Calculated properties

[PBEsol, for the best-conducting or the mean polarisation] Ag₃In₈Ga [P422], wavelength: 633, thickness: 10: energy of the lowest-lying plasmon mode for the most conducting or the mean polarization = 10.69 eV
[r²SCAN, for the best-conducting or the mean polarisation] MnFeAl₄N₆ [R3m] (remark: above a zero of ε1 at 0.57 eV that is too damped to count): energy of the lowest-lying plasmon mode for the most conducting or the mean polarization = 21.60 eV
[r²SCAN+rVV10, for the best-conducting or the mean polarisation] Bi₃SbTe₂ [C2/c]: energy of the lowest-lying plasmon mode for the most conducting or the mean polarization = 5.50 eV
[r²SCAN, for the best-conducting or the mean polarisation] Zr₃TlN [Pm-3m] (remark: above a zero of ε1 at 0.26 eV that is too damped to count): energy of the lowest-lying plasmon mode for the most conducting or the mean polarization = 16.55 eV
[r²SCAN, for the best-conducting or the mean polarisation] Ca₂Sc₄O₇ [P-1]: energy of the lowest-lying plasmon mode for the most conducting or the mean polarization = 2.18 eV
[r²SCAN, for the best-conducting or the mean polarisation] rhombohedral NiF₃ [R-3c]: energy of the lowest-lying plasmon mode for the most conducting or the mean polarization = 1.68 eV
[r²SCAN, for the best-conducting or the mean polarisation] Sr2Rh12Bi7 [P-6] (remark: above a zero of ε1 at 0.74 eV that is too damped to count): energy of the lowest-lying plasmon mode for the most conducting or the mean polarization = 13.99 eV
[r²SCAN, for the best-conducting or the mean polarisation] Ta2AlC MAX phase [P63/mmc] (remark: above a zero of ε1 at 1.82 eV that is too damped to count): energy of the lowest-lying plasmon mode for the most conducting or the mean polarization = 21.26 eV
[r²SCAN, for the best-conducting or the mean polarisation] delta-AuSn [P6₃/mmc], wavelength: 1550, thickness: 10: energy of the lowest-lying plasmon mode for the most conducting or the mean polarization = 12.36 eV
[r²SCAN, for the best-conducting or the mean polarisation] W2NiP3 [C2/m] (remark: above a zero of ε1 at 1.66 eV that is too damped to count): energy of the lowest-lying plasmon mode for the most conducting or the mean polarization = 23.14 eV
[r²SCAN+D4, for the best-conducting or the mean polarisation] Pt₃Se₄ [R-3m] (remark: above a zero of ε1 at 0.65 eV that is too damped to count): energy of the lowest-lying plasmon mode for the most conducting or the mean polarization = 20.93 eV
[r²SCAN, for the best-conducting or the mean polarisation] Hf₄V₃C₃Cl₇F [P3m1] (remark: above a zero of ε1 at 0.47 eV that is too damped to count): energy of the lowest-lying plasmon mode for the most conducting or the mean polarization = 21.60 eV